A small electron polaron in Ga₄SiO₈ (#12) was studied in r2SCAN (remark: no self-trapped carrier was found), where its stabilisation energy of the self-trapped state equals 0.00 eV. Within r2SCAN, a self-trapped hole polaron in Li₃AlF₆ (#33) is found to have a stabilisation energy of the self-trapped state of 2.03 eV, an energy level above the valence band maximum of 4.58 eV, a strain energy of the distorted lattice of 2.55 eV and a migration barrier of 0.42 eV. A self-trapped hole polaron in SrCaNF (#160) was studied in r2SCAN, where its stabilisation energy of the self-trapped state equals 0.49 eV, its energy level above the valence band maximum equals 1.12 eV and its strain energy of the distorted lattice equals 0.63 eV. Within r2SCAN, a self-trapped hole in Zr2Pt2GaSb (I-42d) (remark: no self-trapped carrier was found) is found to have a stabilisation energy of the self-trapped state of 0.00 eV. Within r2SCAN, a small electron polaron in pyrite-type GeN₂ is found to have a stabilisation energy of the self-trapped state of 0.70 eV, an energy level below the conduction band minimum of 2.83 eV, a strain energy of the distorted lattice of 2.13 eV and a migration barrier of 0.70 eV. Within r2SCAN, a self-trapped hole polaron in AlVO₄ (#12) is found to have a stabilisation energy of the self-trapped state of 0.50 eV, an energy level above the valence band maximum of 1.31 eV, a strain energy of the distorted lattice of 0.81 eV and a migration barrier of 0.10 eV. A self-trapped hole polaron in SrZnPF (#129) was studied in r2SCAN (remark: no self-trapped carrier was found), where its stabilisation energy of the self-trapped state equals 0.00 eV. A self-trapped hole polaron in SrMg₂N₂ (#164) was studied in r2SCAN (remark: no self-trapped carrier was found), where its stabilisation energy of the self-trapped state equals 0.00 eV. Within r2SCAN, a self-trapped hole polaron in Rb₄Mg₃H₁₀ (#64) is found to have a stabilisation energy of the self-trapped state of 0.47 eV, an energy level above the valence band maximum of 3.61 eV and a strain energy of the distorted lattice of 3.14 eV. Within r2SCAN+rVV10, a self-trapped hole polaron in Au₂(SeO₃)₂(SeO₄) (#36) is found to have a stabilisation energy of the self-trapped state of 0.29 eV, an energy level above the valence band maximum of 1.30 eV and a strain energy of the distorted lattice of 1.01 eV. Within r2SCAN+rVV10, a self-trapped electron in Te2Se (P63mc) (remark: no self-trapped carrier was found) is found to have a stabilisation energy of the self-trapped state of 0.00 eV.